Simulation summary

r2SCAN+rVV10 predicts that C₁₇H₁₂F₃NO₂ [P1̄] has a volume of the unit cell (Z = 2) of 672.0 Å³ and a volume per atom of 9.600 Å³. GFN1-xTB (tight binding) gives In₂Al₂PAs₃ [R3m] a volume of the unit cell (hexagonal axes) of 580.4 Å³, a number of atoms in the cell of 24 and a volume per atom of 24.18 Å³. DFT (PBEsol) gives Ca₂HfFeO₆ [Fm3̄m] a volume of the unit cell (Z = 4) of 458.6 Å³. r2SCAN+rVV10 predicts that K₂BaSiTe₄ [I4̄2m] has a volume of the unit cell (Z = 2) of 573.1 Å³. PET-OMAD-S (machine-learned potential) gives chalcopyrite CuGaS2 [I-42d] a volume of the unit cell of 292.3 Å³ and a number of formula units Z of 4. DFT (PBEsol) predicts that SrIrNiBiSb [P4/nmm] has a volume of the unit cell of 215.4 Å³ and a number of formula units Z of 2. SevenNet-l3i5 (machine-learned potential) predicts that MgPbHg₂S₄ [Cm] has a volume of the unit cell (16 atoms) of 450.2 Å³. DFT (r2SCAN) predicts that Pa₁₅TiN₁₆ [Im3̄m] has a volume of the unit cell (64 atoms) of 945.9 Å³ and a volume per atom of 14.78 Å³. DFT (PBE) predicts that galena (PbS) [Fm3̄m] has a volume of the unit cell of 216.0 Å³ and a number of formula units Z of 4. DFT (r2SCAN) predicts that Ca₂PdO₃ [Immm] has a volume of the unit cell of 157.4 Å³ and a number of atoms in the cell of 12. SevenNet-0 (machine-learned potential) predicts that rhombohedral In₂O₃ has a volume of the unit cell (hexagonal axes) of 398.6 Å³, a number of atoms in the cell of 30 and a volume per atom of 13.29 Å³. rVV10 predicts that SnZnS₂ [P6̄m2] has a volume of the unit cell (Z = 2) of 222.0 Å³. r2SCAN+rVV10 predicts that CsRb₂Br₃ [I4/mmm] has a volume of the unit cell of 511.9 Å³, a number of formula units Z of 2 and a volume per atom of 42.66 Å³. PET-MAD-S 1.6+D3(BJ) (machine-learned potential) predicts that GeSSe [Pccm] (remark: doubtful: it relaxed to a cell whose proportions differ from the given one's by over 8%) has a volume of the unit cell (12 atoms) of 336.4 Å³. DFT (r2SCAN) gives HfB₂O₅ [I4₁/amd] a volume of the unit cell (Z = 4) of 348.2 Å³. DFT (r2SCAN) predicts that MgCu₂O₄ [I4₁/a] has a volume of the unit cell (Z = 4) of 268.4 Å³. DFT (r2SCAN) predicts that BaPdSn6 [P4/mmm] has a volume of the unit cell (8 atoms) of 233.1 Å³. DFT (r2SCAN) gives ZnGa₂SnO₆ [R3] a volume of the unit cell (hexagonal axes, 30 atoms) of 314.4 Å³. r2SCAN+D3(BJ) predicts that NbSn₃Se₈ [P2/m] has a volume of the unit cell (12 atoms) of 307.1 Å³ and a volume per atom of 25.59 Å³. DFT (PBEsol) gives Pb2TiSnO6 [P4/mmm] a volume of the unit cell of 128.1 Å³ and a number of formula units Z of 1. SevenNet-0 (machine-learned potential) predicts that Sc₃BiO₇ [Cmcm] has a volume of the unit cell (44 atoms) of 548.7 Å³ and a volume per atom of 12.47 Å³. DFT (r2SCAN) gives ThNi₂H₂ [P6/mmm] a volume of the unit cell (5 atoms) of 56.45 Å³. DFT (PBEsol) gives ZrHf₄Co [P4/mmm] a volume of the unit cell of 116.5 Å³, a number of atoms in the cell of 6 and a volume per atom of 19.42 Å³. MACE-MPA-0 (machine-learned potential) predicts that FeCoPt [I4mm] has a volume of the unit cell (6 atoms) of 78.78 Å³. SevenNet-0 (machine-learned potential) predicts that Cd₂MgSe₂Te [Immm] has a volume of the unit cell of 294.6 Å³, a number of formula units Z of 2 and a volume per atom of 24.55 Å³. PET-OMAD-S (machine-learned potential) gives YInSnBr6 [P312] a volume of the unit cell of 324.7 Å³ and a number of atoms in the cell of 9. DFT (r2SCAN) gives Sc₃PtGaAl₂Ge₂ [Amm2] a volume of the unit cell of 314.1 Å³ and a number of atoms in the cell of 18. SevenNet-0 (machine-learned potential) gives PtNi₃GeSi₃ [Pm] a volume of the unit cell (8 atoms) of 107.2 Å³ and a volume per atom of 13.39 Å³. DFT (r2SCAN) gives ZrRuPdAl [F4̄3m] a volume of the unit cell of 254.6 Å³ and a number of formula units Z of 4. DFT (r2SCAN) predicts that AgBO2 [P21/c] has a volume of the unit cell of 209.3 Å³ and a number of formula units Z of 4. PET-OMAD-S (machine-learned potential) predicts that MgZn₅O₆ [P3̄m1] has a volume of the unit cell (12 atoms) of 115.8 Å³. DFT (r2SCAN) predicts that PdAu [R3̄m] has a volume of the unit cell (hexagonal axes) of 97.49 Å³ and a number of atoms in the cell of 6.